Calculated properties

When HoTiGe (P4/nmm) is calculated with r2SCAN meta-GGA, the volume of the unit cell is 124.2 Å³ and the number of formula units Z is 2.
We ran DFT (PBE) on BiVO4 (Cc) and found that its volume of the unit cell is 412.1 Å³ and its number of atoms in the cell is 24.
We ran r2SCAN meta-GGA on Si2OS3 (P-4n2) and found that its unit-cell volume is 541.0 Å³, its number of atoms in the cell is 24 and its volume per atom is 22.54 Å³.
We ran r2SCAN+U on Co2Lu2O7 (I41/a) and found that its unit cell volume (44 atoms) is 458.9 Å³.
When SrCaTi2N4 (P4mm) is calculated with HSE06 hybrid DFT, the unit cell volume is 111.0 Å³, the number of formula units Z is 1 and the volume per atom is 13.87 Å³.
When β-nickel monoaluminide is calculated with RPBE, the unit cell volume (Z = 1) is 24.80 Å³.
When Cd4SSe3 (Pm) is calculated with PET-OMat-S (machine-learned potential), the conventional cell volume is 231.5 Å³, the number of formula units Z is 1 and the volume per atom is 28.93 Å³.
We ran HSE06 hybrid DFT on NiAs-type magnesium selenide (P63/mmc) and found that its volume of the conventional unit cell (Z = 2) is 81.93 Å³ and its volume per atom is 20.48 Å³.
We ran r2SCAN+U on Li2Ni3O3F2 (I4/mmm) and found that its unit-cell volume (Z = 2) is 176.8 Å³.
When Th2HfO6 (P-3m1) is calculated with r2SCAN meta-GGA, the volume of the conventional unit cell (Z = 1) is 120.3 Å³ and the volume per atom is 13.37 Å³.
We ran DFT (PBEsol) on AlIn5Co6 (Cmmm) and found that its conventional cell volume is 337.0 Å³, its number of atoms in the cell is 24 and its volume per atom is 14.04 Å³.
When ZnHgSeTe (P3m1) is calculated with SevenNet-0 (machine-learned potential), the volume of the unit cell is 120.8 Å³ and the number of atoms in the cell is 4.
We ran r2SCAN+rVV10 on Rb3LuI6 (P21/c) and found that its unit cell volume (20 atoms) is 905.0 Å³.
We ran DFT-LDA on Mg35ThB72 (P6/mmm) and found that its unit cell volume is 1009 Å³ and its number of formula units Z is 1.
We ran r2SCAN-L on aluminum phosphide (AlP) (P-6m2) and found that its volume of the conventional unit cell is 33.13 Å³ and its number of atoms in the cell is 2.
When Pd5CuAs (P4/mmm) is calculated with SevenNet-0 (machine-learned potential), the unit cell volume is 109.9 Å³ and the number of formula units Z is 1.
We ran SCAN on Nb2W3C2N3 (P-6m2) and found that its unit cell volume is 105.6 Å³, its number of atoms in the cell is 10 and its volume per atom is 10.56 Å³.
When orthorhombic SnTi3 is calculated with PET-OMat-S (machine-learned potential), the unit cell volume (16 atoms) is 288.7 Å³ and the volume per atom is 18.04 Å³.
We ran r2SCAN meta-GGA on Rh5HfMg2B2 (P4/mbm) and found that its cell volume V is 271.8 Å³, its number of atoms in the cell is 20 and its volume per atom is 13.59 Å³.
When Cd4Zn4STe7 (Cm) is calculated with DFT (PBE), the conventional cell volume (32 atoms) is 1005 Å³.
We ran PET-OMAD-S (machine-learned potential) on Al2GaP3 (Cc) and found that its unit cell volume (24 atoms) is 488.4 Å³.
We ran r2SCAN meta-GGA on AlZnTa (Amm2) and found that its unit cell volume is 358.8 Å³ and its number of formula units Z is 8.
When IrBaK2O5 (Immm) is calculated with CHGNet 0.3.0 (machine-learned potential), the volume of the conventional unit cell (18 atoms) is 299.9 Å³ and the volume per atom is 16.66 Å³.
When orthorhombic dicobalt silicide is calculated with r2SCAN0, the cell volume V is 134.0 Å³ and the number of atoms in the cell is 12.
When MgBeSe2 (I-42d) is calculated with r2SCAN meta-GGA, the conventional cell volume is 341.3 Å³, the number of formula units Z is 4 and the volume per atom is 21.33 Å³.
When MoHfSi (Pnma) is calculated with PET-OMat-S (machine-learned potential), the unit cell volume is 199.4 Å³ and the number of formula units Z is 4.
We ran MACE-MPA-0 (machine-learned potential) on half-Heusler ZrNiGe (F-43m) and found that its unit-cell volume (12 atoms) is 204.9 Å³.
When CuAuBr4 (C2) is calculated with r2SCAN+D4, the unit-cell volume (Z = 2) is 357.8 Å³ and the volume per atom is 29.82 Å³.
We ran MACE-MPA-0 (machine-learned potential) on GaIn2Te3 (I4/mmm) and found that its unit cell volume (Z = 2) is 352.3 Å³.
We ran PET-OMAD-S (machine-learned potential) on Al4Sb3As (R-3m) and found that its unit-cell volume (hexagonal axes) is 520.1 Å³ and its number of formula units Z is 3.
We ran r2SCAN meta-GGA on NiCrB (C2/m) and found that its conventional cell volume is 111.8 Å³ and its number of formula units Z is 4.
When CaMnO4Se (R-3) is calculated with r2SCAN+U, the cell volume (hexagonal axes) is 1922 Å³ and the number of formula units Z is 18.